DFT results

With r2SCAN+D3(BJ), we obtain for TaNb2MoS8 [No. 25] a cell volume V (Z = 1) of 229.3 Å³. Calculations on PdGeS2Te [No. 12] with vdW-DF-cx yield a unit cell volume of 467.6 Å³, a number of formula units Z of 4 and a volume per atom of 23.38 Å³. Calculations on Cd4ZnS3Te2 [No. 160] with DFT (LDA) yield a cell volume (hexagonal axes) of 798.3 Å³ and a number of formula units Z of 3. Calculations on BaHSeBr [Cmc21] with DFT-r2SCAN yield a conventional cell volume of 492.2 Å³, a number of atoms in the cell of 16 and a volume per atom of 30.76 Å³. With DFT-PBEsol, we obtain for VCr [No. 74] a cell volume V of 95.47 Å³ and a number of formula units Z of 4. With PET-OMAD-S (machine-learned potential), we obtain for GaAlN2 [Cm] a volume of the conventional unit cell of 174.8 Å³, a number of formula units Z of 4 and a volume per atom of 10.92 Å³. Calculations on BaTiGe [No. 129] with DFT-PBE yield a volume of the unit cell (Z = 2) of 193.9 Å³ and a volume per atom of 32.32 Å³. Calculations on Li3AuCl4 [No. 160] with DFT-HSE06 yield a cell volume (hexagonal axes) of 525.0 Å³ and a number of formula units Z of 3. With r2SCAN+rVV10, we obtain for Ni [Fm-3m] a unit cell volume (4 atoms) of 41.74 Å³ and a volume per atom of 10.44 Å³. Calculations on Y2TaNbSn2 [P-4m2] with DFT-PBEsol yield a unit cell volume of 138.6 Å³, a number of atoms in the cell of 6 and a volume per atom of 23.10 Å³. With DFT-r2SCAN, we obtain for TaMo6 [No. 148] a volume of the unit cell (hexagonal axes, 21 atoms) of 334.5 Å³. Calculations on Li4AgCuSb2 [No. 160] with r2SCAN+D4 yield a volume of the unit cell (hexagonal axes, 24 atoms) of 398.8 Å³. With DFT-r2SCAN, we obtain for FeNiPd2 [I4/mmm] a cell volume (Z = 2) of 106.2 Å³. With DFT-r2SCAN, we obtain for Sr2LaAl2O7 [I4/mmm] a volume of the unit cell (24 atoms) of 288.0 Å³. With DFT-PBEsol, we obtain for NbCoP [No. 62] a conventional cell volume (Z = 4) of 149.0 Å³. Calculations on Ga2Al2As3Bi [Cm] with DFT-r2SCAN yield a unit cell volume of 401.0 Å³ and a number of atoms in the cell of 16.